* C14H8O2N2Br2 (P-1): r2SCAN+rVV10 shifted to the HSE06 gap calculated onset above band gap 0.79 eV, onset of direct absorption at 10 per μm 2.26 eV, direct absorption at 589 nm 0.00 per μm, efficiency of an ideal solar cell 0.5 μm thick by direct absorption 7.9 %
* Ga2GeSe4 (Cccm): r2SCAN shifted to the HSE06 gap calculated onset above band gap 0.20 eV, onset of direct absorption at 10 per μm 2.45 eV, direct absorption at 589 nm 0.00 per μm, efficiency of an ideal solar cell 0.5 μm thick by direct absorption 15.4 %
* WBaN3 (C2): r2SCAN shifted to the HSE06 gap calculated onset above band gap 0.65 eV, onset of direct absorption at 10 per μm 2.41 eV, direct absorption at 589 nm 0.00 per μm, efficiency of an ideal solar cell 0.5 μm thick by direct absorption 11.4 %
* ThSe2 (Pnma): r2SCAN+rVV10 shifted to the HSE06 gap calculated onset above band gap 0.90 eV, onset of direct absorption at 10 per μm 2.76 eV, direct absorption at 589 nm 0.82 per μm, efficiency of an ideal solar cell 0.5 μm thick by direct absorption 14.4 %
* Fe2O4B warwickite (P21/c): r2SCAN+U shifted to the HSE06 gap calculated onset above band gap 0.01 eV, onset of direct absorption at 10 per μm 1.52 eV, direct absorption at 589 nm 0.00 per μm, efficiency of an ideal solar cell 0.5 μm thick by direct absorption 25.4 %
* CeBr4 (P2/c): r2SCAN+rVV10 shifted to the HSE06 gap calculated onset above band gap 0.08 eV, onset of direct absorption at 10 per μm 2.42 eV, direct absorption at 589 nm 0.00 per μm, efficiency of an ideal solar cell 0.5 μm thick by direct absorption 16.8 %
* Bi2InLiCs2 (Ibam): r2SCAN shifted to the HSE06 gap with spin–orbit coupling calculated onset above band gap 0.27 eV, onset of direct absorption at 10 per μm 1.45 eV, direct absorption at 589 nm 22 per μm, efficiency of an ideal solar cell 0.5 μm thick by direct absorption 2.7 %
* CuBiSrS3 (P21/m): r2SCAN shifted to the HSE06 gap calculated onset above band gap 0.46 eV, onset of direct absorption at 10 per μm 3.22 eV, direct absorption at 589 nm 0.15 per μm, efficiency of an ideal solar cell 0.5 μm thick by direct absorption 12.5 %
* NbMnSr2O6 (C2/c): r2SCAN+U shifted to the HSE06 gap calculated onset above band gap 0.13 eV, onset of direct absorption at 10 per μm 3.16 eV, direct absorption at 589 nm 0.00 per μm, efficiency of an ideal solar cell 0.5 μm thick by direct absorption 6.6 %
* BiPbNaS3 (P21/m): r2SCAN shifted to the HSE06 gap with spin–orbit coupling calculated onset above band gap 0.23 eV, onset of direct absorption at 10 per μm 2.06 eV, direct absorption at 589 nm 12 per μm, efficiency of an ideal solar cell 0.5 μm thick by direct absorption 25.5 %
* K3Tl2AcO6 (C2/m): r2SCAN shifted to the HSE06 gap calculated onset above band gap 0.35 eV, onset of direct absorption at 10 per μm 3.36 eV, direct absorption at 589 nm 0.00 per μm, efficiency of an ideal solar cell 0.5 μm thick by direct absorption 11.1 %
* Ba2InMoO6 (I4/mmm): r2SCAN+U shifted to the HSE06 gap calculated onset above band gap 1.63 eV, onset of direct absorption at 10 per μm 3.35 eV, direct absorption at 589 nm 0.42 per μm, efficiency of an ideal solar cell 0.5 μm thick by direct absorption 3.3 %
* NaV2O5 (Pmn21): r2SCAN+U shifted to the HSE06 gap calculated onset above band gap 0.10 eV, onset of direct absorption at 10 per μm 2.21 eV, direct absorption at 589 nm 0.00 per μm
* ZrEr3Tl3Se8 (R-3m): r2SCAN+rVV10 shifted to the HSE06 gap (remark: 4f levels left out) calculated onset above band gap 0.97 eV, onset of direct absorption at 10 per μm 2.57 eV, direct absorption at 589 nm 0.49 per μm, efficiency of an ideal solar cell 0.5 μm thick by direct absorption 11.3 %
* GaBa4ON3 (Pbca): r2SCAN shifted to the HSE06 gap calculated onset above band gap 0.30 eV, onset of direct absorption at 10 per μm 3.28 eV, direct absorption at 589 nm 0.00 per μm, efficiency of an ideal solar cell 0.5 μm thick by direct absorption 11.6 %
* Cd2HgTe3 (Cc): r2SCAN+rVV10 shifted to the HSE06 gap calculated onset above band gap 0.03 eV, onset of direct absorption at 10 per μm 2.26 eV, direct absorption at 589 nm 8.2 per μm, efficiency of an ideal solar cell 0.5 μm thick by direct absorption 30.0 %
* UGa2TlBr8 (P2/m): r2SCAN+rVV10 shifted to the HSE06 gap calculated onset above band gap 0.02 eV, onset of direct absorption at 10 per μm 1.11 eV, direct absorption at 589 nm 7.7 per μm, efficiency of an ideal solar cell 0.5 μm thick by direct absorption 26.1 %
* V2O3 (Iba2): r2SCAN+U shifted to the HSE06 gap calculated onset above band gap 0.24 eV, onset of direct absorption at 10 per μm 2.83 eV, direct absorption at 589 nm 0.00 per μm, efficiency of an ideal solar cell 0.5 μm thick by direct absorption 11.0 %
* Ca3GeN3 (R-3): r2SCAN shifted to the HSE06 gap calculated onset above band gap 0.42 eV, onset of direct absorption at 10 per μm 2.06 eV
* CuSrTeO6 (P312): r2SCAN shifted to the HSE06 gap calculated onset above band gap 0.11 eV, onset of direct absorption at 10 per μm 1.78 eV, direct absorption at 589 nm 0.00 per μm, efficiency of an ideal solar cell 0.5 μm thick by direct absorption 20.9 %
* La2PbI2 (P-3m1): r2SCAN shifted to the HSE06 gap with spin–orbit coupling calculated onset above band gap 0.39 eV, onset of direct absorption at 10 per μm 0.73 eV, direct absorption at 589 nm 20 per μm, efficiency of an ideal solar cell 0.5 μm thick by direct absorption 0.7 %
* Sn2SrRb2S4 (C2/m): r2SCAN+rVV10 shifted to the HSE06 gap calculated onset above band gap 0.14 eV, onset of direct absorption at 10 per μm 2.20 eV, direct absorption at 589 nm 8.6 per μm, efficiency of an ideal solar cell 0.5 μm thick by direct absorption 27.5 %
* NbTi2O6 (P-31m): r2SCAN+U shifted to the HSE06 gap calculated onset above band gap 0.06 eV, onset of direct absorption at 10 per μm 1.40 eV, direct absorption at 589 nm 16 per μm, efficiency of an ideal solar cell 0.5 μm thick by direct absorption 30.6 %
* Fe5P4O16 (P-1): r2SCAN+U shifted to the HSE06 gap calculated onset above band gap 0.01 eV, onset of direct absorption at 10 per μm 1.78 eV, direct absorption at 589 nm 0.00 per μm, efficiency of an ideal solar cell 0.5 μm thick by direct absorption 15.2 %
* CeK3Br7 (Cm): r2SCAN+rVV10 shifted to the HSE06 gap calculated onset above band gap 0.08 eV, onset of direct absorption at 10 per μm 1.91 eV, direct absorption at 589 nm 5.0 per μm, efficiency of an ideal solar cell 0.5 μm thick by direct absorption 28.9 %
* Cd2HgTe2Se (Cmc21): r2SCAN+rVV10 shifted to the HSE06 gap calculated onset above band gap 0.07 eV, onset of direct absorption at 10 per μm 2.46 eV, direct absorption at 589 nm 7.5 per μm, efficiency of an ideal solar cell 0.5 μm thick by direct absorption 29.4 %
* La2Se3 (P21/m): r2SCAN+rVV10 shifted to the HSE06 gap calculated onset above band gap 0.57 eV, onset of direct absorption at 10 per μm 2.95 eV, direct absorption at 589 nm 1.2 per μm, efficiency of an ideal solar cell 0.5 μm thick by direct absorption 15.2 %
* γ-CsPbI3 (Pnma): r2SCAN+rVV10 shifted to the HSE06 gap calculated onset above band gap 0.09 eV, onset of direct absorption at 10 per μm 2.96 eV, direct absorption at 589 nm 0.00 per μm, efficiency of an ideal solar cell 0.5 μm thick by direct absorption 13.9 %